{"formula": "Pt8Zn2Al", "sg": "C2/m", "xc": "r2SCAN meta-GGA", "mean Bader effective charge Q_B of Pt [e]": -0.45, "mean Bader effective charge Q_B of Zn [e]": 0.72, "mean Bader effective charge Q_B of Al [e]": 2.18}
{"formula": "GdNpO4", "sg": "P4/mmm", "xc": "r2SCAN+U", "mean Bader effective charge Q_B of Gd [e]": 2.19, "mean Bader effective charge Q_B of Np [e]": 2.75, "mean Bader effective charge Q_B of O [e]": -1.23}
{"formula": "Rb3VO(CO3)(O2)2", "sg": "Cm", "xc": "r2SCAN meta-GGA", "mean Bader effective charge Q_B of Rb [e]": 0.90, "mean Bader effective charge Q_B of V [e]": 2.22, "mean Bader effective charge Q_B of C [e]": 2.34, "mean Bader effective charge Q_B of O [e]": -0.91}
{"formula": "Sc5Co4Ni", "sg": "P4/mmm", "xc": "r2SCAN meta-GGA", "mean Bader effective charge Q_B of Sc [e]": 1.43, "mean Bader effective charge Q_B of Co [e]": -1.44, "mean Bader effective charge Q_B of Ni [e]": -1.41}
{"formula": "Zr5FeSb2", "sg": "I4/mcm", "xc": "r2SCAN meta-GGA", "mean Bader effective charge Q_B of Zr [e]": 1.01, "mean Bader effective charge Q_B of Fe [e]": -1.59, "mean Bader effective charge Q_B of Sb [e]": -1.73}
{"formula": "Ti5Sb3", "sg": "P63/mcm", "xc": "r2SCAN meta-GGA", "mean Bader effective charge Q_B of Ti [e]": 1.03, "mean Bader effective charge Q_B of Sb [e]": -1.72}
{"formula": "AgP3O9", "sg": "C2221", "xc": "r2SCAN meta-GGA", "mean Bader effective charge Q_B of Ag [e]": 1.42, "mean Bader effective charge Q_B of P [e]": 3.87, "mean Bader effective charge Q_B of O [e]": -1.45}
{"formula": "HfZrNbPd", "sg": "P4mm", "xc": "r2SCAN meta-GGA", "mean Bader effective charge Q_B of Hf [e]": 1.01, "mean Bader effective charge Q_B of Zr [e]": 1.05, "mean Bader effective charge Q_B of Nb [e]": -0.60, "mean Bader effective charge Q_B of Pd [e]": -1.46}
{"formula": "Sc3ZrIr4", "sg": "R-3m", "xc": "r2SCAN meta-GGA", "mean Bader effective charge Q_B of Sc [e]": 1.64, "mean Bader effective charge Q_B of Zr [e]": 1.78, "mean Bader effective charge Q_B of Ir [e]": -1.68}
{"formula": "Sr3Ta2VO9", "sg": "P-3m1", "xc": "r2SCAN+U", "mean Bader effective charge Q_B of Sr [e]": 1.64, "mean Bader effective charge Q_B of Ta [e]": 2.92, "mean Bader effective charge Q_B of V [e]": 1.69, "mean Bader effective charge Q_B of O [e]": -1.38}
{"formula": "PbHo2S4", "sg": "Pnma", "xc": "r2SCAN meta-GGA", "mean Bader effective charge Q_B of Pb [e]": 1.16, "mean Bader effective charge Q_B of Ho [e]": 1.98, "mean Bader effective charge Q_B of S [e]": -1.28}
{"formula": "BaMgGa2Sn2", "sg": "P-3m1", "xc": "r2SCAN meta-GGA", "mean Bader effective charge Q_B of Ba [e]": 1.24, "mean Bader effective charge Q_B of Mg [e]": 1.46, "mean Bader effective charge Q_B of Ga [e]": -0.49, "mean Bader effective charge Q_B of Sn [e]": -0.86}
{"formula": "Ba2AlAmO5", "sg": "P21", "xc": "r2SCAN meta-GGA", "mean Bader effective charge Q_B of Ba [e]": 1.55, "mean Bader effective charge Q_B of Al [e]": 2.54, "mean Bader effective charge Q_B of Am [e]": 1.99, "mean Bader effective charge Q_B of O [e]": -1.53}
{"formula": "Pt5Cu2Au", "sg": "Pbam", "xc": "r2SCAN meta-GGA", "mean Bader effective charge Q_B of Pt [e]": -0.18, "mean Bader effective charge Q_B of Cu [e]": 0.50, "mean Bader effective charge Q_B of Au [e]": -0.11}
{"formula": "Nd(SO4)(OH)", "sg": "P21/c", "xc": "r2SCAN meta-GGA", "mean Bader effective charge Q_B of Nd [e]": 2.36, "mean Bader effective charge Q_B of H [e]": 0.59, "mean Bader effective charge Q_B of S [e]": 4.11, "mean Bader effective charge Q_B of O [e]": -1.41}
{"formula": "Ca2TaWN5", "sg": "Cmc21", "xc": "r2SCAN meta-GGA", "mean Bader effective charge Q_B of Ca [e]": 1.52, "mean Bader effective charge Q_B of Ta [e]": 2.47, "mean Bader effective charge Q_B of W [e]": 2.46, "mean Bader effective charge Q_B of N [e]": -1.60}
{"formula": "InGaCl3", "sg": "P21/c", "xc": "r2SCAN+rVV10", "mean Bader effective charge Q_B of In [e]": 0.82, "mean Bader effective charge Q_B of Ga [e]": 1.13, "mean Bader effective charge Q_B of Cl [e]": -0.65}
{"formula": "YMg4Pd2", "sg": "P42/mnm", "xc": "r2SCAN meta-GGA", "mean Bader effective charge Q_B of Y [e]": 1.67, "mean Bader effective charge Q_B of Mg [e]": 1.38, "mean Bader effective charge Q_B of Pd [e]": -3.60}
{"formula": "C12H20N12Na2NiO18", "sg": "P-1", "xc": "r2SCAN+rVV10", "mean Bader effective charge Q_B of Na [e]": 0.91, "mean Bader effective charge Q_B of Ni [e]": 1.07, "mean Bader effective charge Q_B of C [e]": 1.99, "mean Bader effective charge Q_B of O [e]": -1.25, "mean Bader effective charge Q_B of N [e]": -1.34, "mean Bader effective charge Q_B of H [e]": 0.60}
{"formula": "SrIrGe2", "sg": "Cmcm", "xc": "r2SCAN meta-GGA", "mean Bader effective charge Q_B of Sr [e]": 1.38, "mean Bader effective charge Q_B of Ir [e]": -1.25, "mean Bader effective charge Q_B of Ge [e]": -0.07}
{"formula": "Sr3Y2UP6", "sg": "C2/m", "xc": "r2SCAN+rVV10", "mean Bader effective charge Q_B of Sr [e]": 1.42, "mean Bader effective charge Q_B of Y [e]": 1.87, "mean Bader effective charge Q_B of U [e]": 1.85, "mean Bader effective charge Q_B of P [e]": -1.64}
{"formula": "Tl3PO3S", "sg": "P63", "xc": "r2SCAN+rVV10", "mean Bader effective charge Q_B of Tl [e]": 0.67, "mean Bader effective charge Q_B of P [e]": 3.43, "mean Bader effective charge Q_B of O [e]": -1.50, "mean Bader effective charge Q_B of S [e]": -0.95}
{"formula": "NaTlFeBr5", "sg": "C2/c", "xc": "r2SCAN+U+rVV10", "mean Bader effective charge Q_B of Na [e]": 0.87, "mean Bader effective charge Q_B of Tl [e]": 0.73, "mean Bader effective charge Q_B of Fe [e]": 1.43, "mean Bader effective charge Q_B of Br [e]": -0.60}
{"formula": "Cs2CeIn2As4", "sg": "C2/m", "xc": "r2SCAN+rVV10", "mean Bader effective charge Q_B of Cs [e]": 0.74, "mean Bader effective charge Q_B of Ce [e]": 1.64, "mean Bader effective charge Q_B of In [e]": 0.66, "mean Bader effective charge Q_B of As [e]": -1.11}